Calculated properties

## β-Zn2V2O7 (space group C2/m)
LDA results
unit cell volume: 255.7 Å³
number of formula units Z: 2

## HfN (space group P-62m)
LDA results
volume of the conventional unit cell (Z = 3): 73.13 Å³

## ZrVAl2 (space group P4/mmm)
MACE-MPA-0 (machine-learned potential) results
volume of the unit cell (4 atoms): 66.77 Å³
volume per atom: 16.69 Å³

## Pt4SSe7 (space group P3m1)
BEEF-vdW results
remark: doubtful: it relaxed to a cell whose proportions differ from the given one's by over 8%
volume of the conventional unit cell: 289.8 Å³
number of formula units Z: 1
volume per atom: 24.15 Å³

## MgPbCl2Br2 (space group Cm)
PET-OMat-S+D3(BJ) (machine-learned potential) results
cell volume: 342.3 Å³
number of atoms in the cell: 12

## In2O (indium suboxide) (space group Pn-3m)
LDA results
volume of the conventional unit cell (6 atoms): 126.1 Å³
volume per atom: 21.02 Å³

## Ga6PAs5 (space group Cm)
PBEsol results
conventional cell volume (24 atoms): 533.0 Å³

## GaBNP (space group P3m1)
SevenNet-0 (machine-learned potential) results
conventional cell volume (4 atoms): 49.46 Å³

## C5H3BrOS (space group P2_1/c)
HSE06+D3 results
cell volume V (44 atoms): 625.7 Å³

## Ni2SiTe4 (space group P3m1)
r2SCAN+rVV10 results
unit cell volume: 169.1 Å³
number of atoms in the cell: 7

## Ir2Zn3 (space group R-3m)
PBEsol results
cell volume V (hexagonal axes): 203.1 Å³
number of formula units Z: 3

## ZrV17B36 (space group P6/mmm)
r²SCAN results
conventional cell volume (54 atoms): 427.1 Å³

## Fe2Al5Si5 (space group Cmcm)
PBE results
cell volume V (48 atoms): 708.0 Å³

## cubic sodium tungstate
BEEF-vdW results
cell volume: 796.9 Å³
number of atoms in the cell: 56

## Ca4Fe14O25 (space group R32)
r2SCAN+U results
cell volume (hexagonal axes, Z = 3): 1489 Å³

## KBiPd2O4 (space group P4/mmm)
r2SCAN+rVV10 results
conventional cell volume (8 atoms): 113.0 Å³